Computed values

[r²SCAN + SOC] LiMnSnS₄ (Imma, orthorhombic): magnetic anisotropy constant = 0.48 MJ/m³, magnetic anisotropy energy = 0.43 meV per magnetic atom
[r²SCAN + SOC] MnTi3Te6 (R-3): magnetic anisotropy constant = -0.48 MJ/m³, magnetic anisotropy energy = -0.20 meV per magnetic atom, spin magnetisation = 0.13 T
[r²SCAN + SOC] CuCrSe₂ (R3m, rhombohedral): magnetic anisotropy constant = -0.28 MJ/m³, magnetic anisotropy energy = -0.13 meV per magnetic atom
[r²SCAN + SOC] Y₂MnC₂ (Pnma, orthorhombic): magnetic anisotropy constant = 0.062 MJ/m³, magnetic anisotropy energy = 0.030 meV per magnetic atom
[r²SCAN + SOC] TiCoPt (Cmcm, orthorhombic): magnetic anisotropy constant = 2.01 MJ/m³, magnetic anisotropy energy = 0.52 meV per magnetic atom